First-principles data

formula	symmetry	method	cell volume per atom [Å³/atom]
Ba2Pd6Sn3Sr	No. 12	BLYP	27.3